First-principles data

m-zirconia, (N_O + Ta_Zr) complex / DFT (r2SCAN) / metastable charge-state transition level (5+/4+) referenced to the VBM: 0.63 eV / metastable charge-state transition level (4+/3+) referenced to the VBM: 0.19 eV / metastable charge-state transition level (3+/2+) referenced to the VBM: 1.07 eV / metastable charge-state transition level (2+/1+) referenced to the VBM: 0.76 eV / metastable charge-state transition level (1+/0) referenced to the VBM: 0.64 eV
Sr₃Fe₂SnO₉ [#164] / hybrid DFT (HSE06) / largest sphere-integrated Fe moment magnitude: 3.54 μB
Im-3m Cr(110)/I4/mcm CuAl₂(211) stack / r2SCAN+rVV10 / work of separation: 3.95 J/m^2 / minimum distance across the interface d_min: 2.45 Å / contact potential difference Φ(Cr) − Φ(CuAl₂): 0.564 eV
chromium nitride (CrN) [#187] / DFT (r2SCAN) / average Bader volume per Cr atom: 7.8 Å3 / average Bader volume per N atom: 9.2 Å3
Ti3NbIn2 [P4/mmm] / DFT (r2SCAN) / ħω_p (intraband, unscreened): 3.16 eV / minimum Drude plasma frequency over polarization directions: 1.22 eV / lowest plasmon excitation energy: 14.38 eV / solar absorptance α_s (opaque): 45 % / daylight transmittance of a 10 nm film: 22 % / width of the energy range where the principal components of Re ε differ in sign: 0.04 eV
ScCu₂Zn₄ [#139] / DFT (r2SCAN) / V/N: 14 Å³/atom
Ni₁₉Ge₁₂ [#5] / r2SCAN, quasi-harmonic to first order / mean linear thermal expansion coefficient at 300 K from r2SCAN: 12.44 ×10⁻⁶ K⁻¹ / r2SCAN average linear TEC in the range 300–1000 K: 13.1 ×10⁻⁶ K⁻¹ / Grüneisen γ (300 K, r²SCAN): 1.98 / (∂P/∂T)_V at 300 K (r2SCAN): 6.28 MPa/K
Cs₂Au₂Se₃ [#15] / r2SCAN+rVV10 / electron effective mass at 11° from the normal to the bc plane: 0.43 m₀ / effective electron mass at 11° to the c direction: 1.5 m₀ / effective electron mass in the b direction: 19 m₀
W2Rh [I4/mmm] / DFT (r2SCAN) / ħω_p (intraband, unscreened): 5.96 eV / minimum Drude plasma frequency over polarization directions: 5.55 eV / plasmonic quality factor −ε_1/ε_2 at 633 nm: 0.01 / solar absorptance α_s (opaque): 36 % / daylight transmittance of a 10 nm film: 12 % / width of the energy range where the principal components of Re ε differ in sign: 0.00 eV
Ti₇N₈ [#42], Hᵢ defect / DFT (r2SCAN) / single-atom hydrogen binding energy in the host: 1.13 eV / change in cell volume induced by one extra hydrogen atom: -0.2 Å3 / net cell magnetic moment change ΔM for one added H atom: 0.00 μB
(10-10)-oriented Pr₄Ni₂₅ surface [#191] / RPBE / RPBE adsorption energy of C: 1.16 eV
Sc₂Pt₃Si₂ [#55] / DFT (r2SCAN) / shear modulus of elasticity: 98 GPa / Young's modulus of elasticity: 249 GPa
CaHgC₄ [#191] / r2SCAN+rVV10 / V/N: 14 Å³/atom
tin dioxide (SnO₂) [#12] / HLE17 / calculated minimum direct energy gap: 1.469 eV [experiment: SnO2 (P42/mnm): band gap 3.5 eV (n-type electrode)]
Na₃MnNp₂Se₆ [#12] / r2SCAN+rVV10 / cohesive energy E_c: 4.25 eV/atom / crystal density: 5.96 g/cm3
Si2CGe [Cm], -1.5% biaxial strain in the (001) plane / DFT (r2SCAN) / V/N: 15 Å³/atom
HgZn3Te4 [Pmn21] / r2SCAN+rVV10 / B/G ratio: 2.34 / longitudinal elastic wave velocity (v_l): 3.50 km s⁻¹ / shear wave velocity: 1.83 km s⁻¹ / Debye velocity: 2.04 km s⁻¹ / Debye temperature T_D: 197 K / minimum lattice thermal conductivity κ_min: 0.42 W m⁻¹ K⁻¹
Hf₃Ge₂ [#127] / AM05 / V/N: 18 Å³/atom
SrNiSi [#198] / DFT (PBEsol) / calculated E_g: 0.0 eV
OsBr₂Cl₈ [#12], Mössbauer hyperfine parameters of 189Os / r2SCAN+rVV10 / isomer shift δ at the Os site referred to the iridium-189 source: 0.12 mm/s
Sr₃W₂O₉ [#15] / r2SCAN shifted to the HSE06 gap / refractive index at 589 nm normal to the ab plane: 2.10 / refractive index n_b at 589 nm: 2.18 / RI at 589 nm (along a): 2.21
MnSc₂S₄ [#227] / DFT (r2SCAN) / vibrational free energy at 50 K: 41 meV per atom / vibrational free energy at 100 K: 38 meV per atom / vibrational free energy at 200 K: 25 meV per atom / vibrational free energy at 298 K: 1 meV per atom / vibrational free energy at 600 K: -112 meV per atom / vibrational free energy at 1000 K: -321 meV per atom
zircon-type hafnium silicate, diffusion of interstitial nitrogen, charge state -3 / RPA+ on HSE06's orbitals (remark: this method missed its lab check) / ΔE_m ([0 1 0] direction): 1.59 eV
Li₂CaHfF₈ [#82] / DFT (r2SCAN) / main component V_zz of the EFG tensor at Ca: -0.74 ×10²¹ V/m² / asymmetry parameter η of the Ca EFG tensor: 0.00 / Ca NQCC (absolute value): 0.732 MHz / highest zero-field quadrupole resonance frequency of the Ca nuclei: 0.157 MHz / main component V_zz of the EFG tensor at Hf: -5.03 ×10²¹ V/m² / asymmetry parameter η of the Hf EFG tensor: 0.00